- Mn1 S2 Sn1 [Pm, No. 6]: r2SCAN+rVV10 total spin moment per formula unit 0.00 μB